r2SCAN+U shifted to the HSE06 gap run on Cs2LiTiF6 [C2/m] finished: direct absorption onset at α = 1 μm⁻¹ = 7.69 eV, theoretical absorption onset relative to the band gap = 4.42 eV, direct absorption onset at α = 10 μm⁻¹ = 8.04 eV, 589 nm absorption coefficient due to k-conserving transitions = 0.00 per μm, limiting efficiency of a 0.5-micrometre-thick solar cell based on the direct absorption spectrum = 0.3 %
r2SCAN+U run on Li4NiWO6 [C2] finished: paramagnetic Curie–Weiss temperature = 1.9 K
r²SCAN run on CsGaH4 [P4_2/nmc] finished: convex hull distance ΔE_hull = 0.0 meV atom⁻¹, E_coh = 2.42 eV/atom, theoretical density = 2.84 g/cm3
r2SCAN + spin-orbit coupling run on AgCu2PSe4 [I-42m], free holes (remark: The undoped crystal's own electrons and holes change the coefficient by 10 μV/K or more up to 10¹⁸ per cm³ at 600 K and up to 10¹⁹ at 900 K, and the second set's often at heavier doping and lower temperature too. Those values, of which some even have their sign reversed, hang on the gap, and on giving electrons and holes the same relaxation time. r2SCAN usually makes a gap too narrow. HSE06 gives these bands a gap of 1.22 eV) finished: peak thermoelectric power factor per relaxation time at 300 K = 23 ×10¹⁰ W/(m K² s), peak thermoelectric power factor per relaxation time at 600 K = 56 ×10¹⁰ W/(m K² s), peak thermoelectric power factor per relaxation time at 900 K = 74 ×10¹⁰ W/(m K² s)
HSE run on orthorhombic Y2TiO5 [Pnma], Zr on Y's site, site 4c at 0.14 0.25 0.56 (remark: further charges may be stable) finished: (+1/0) donor level above the valence band = 4.38 eV, (+1/0) donor level below the conduction band = 0.81 eV
GGA-PBEsol run on In4AlP3Sb2 [Imm2], at 8 GPa finished: hole conductivity effective mass (directional harmonic mean) = 0.140 m_0
G0W0 from r2SCAN+U run on iron(II) molybdate [P2/c], start: r²SCAN+U finished: conduction band edge spin splitting (G0W0 on r2SCAN+U) = 0.00 eV, spin splitting ΔE_VBM (G₀W₀/r²SCAN+U) = 0.00 eV
r2SCAN+SOC run on Ta4MgC2As [P-6m2] finished: theoretical band gap = 0.00 eV
r²SCAN run on Ga7RuSi8O28 [P1] finished: net spin moment = 0.11 μ_B/atom
r2SCAN+rVV10 run on ML antimonene in contact with In(001) finished: work of separation without relaxation = 0.416 J/m2, interfacial spacing = 3.07 Å, contact work function = 4.11 eV, change in vacuum level upon adsorption of the 2D material = 0.0638 eV
r2SCAN with HSE06 band edges run on PrHo3S6 [P2_1/m], N_S, atomic position 2e: 0.39, 0.25, 0.56 (remark: further charges may be stable) finished: 300 K emission peak width (FWHM) for capture of a CBM electron by the 0 charge state = 0.46 eV
r2SCAN+rVV10 run on AuAlTe2 [Ibam] finished: square root of the a-axis mean-square displacement of Te at 298 K = 0.118 Å, root-mean-square displacement of tellurium atoms along b at 298 K = 0.132 Å, root mean square atomic displacement (Te, ∥ c, 298 K) = 0.123 Å
r2SCAN+rVV10 run on La6NiCl11 [C2/m] finished: theoretical band gap = 0.06 eV
HSE run on NiSnSe [P2_13] finished: theoretical band gap = 0.00 eV
r2SCAN+rVV10 run on Co2Al9(101)/Ge2Sb2Te5(0001) stack finished: shortest nearest-neighbour distance across the interface = 2.42 Å
r²SCAN run on epsilon-iron, +1.5% equibiaxial strain in (11-20) finished: unit-cell parameter a = 2.456 Å, cell parameter along the c axis = 3.902 Å, theoretical density = 9.204 g/cm3, ⟨dNN⟩ = 2.406 Å, distance from iron to the closest atom in its first coordination shell = 2.406 Å, longest Fe–neighbour distance in the first coordination sphere = 2.456 Å; vs lab value: unstrained Fe (cubic): density = 7.86 g/cm³ (293 K)